Simulation summary

Formula	Symmetry	Case	Theory	Tensile surface stress averaged over directions [N/m]
Ni3Pt	I4/mmm	(101) surface, ending in half a plane of Ni over Ni and Pt	DFT-r2SCAN	1.0
Cr3N2 (chromium nitride)	#167	(0001) slab, top layer N, then 3 Cr	DFT-r2SCAN	-1.0